Calculated properties

Q: What does r²SCANh give for In₄Al₂Sb₃As₃ (P4̄m2)?
A: The volume of the conventional unit cell (Z = 1) is 353.6 Å³.

Task: estimate the MACE-MPA-0 (machine-learned potential) result for the zirconium indium boride Zr₃InB₄ (Pmmm).
Answer: volume of the conventional unit cell (Z = 1) 109.4 Å³ and volume per atom 13.68 Å³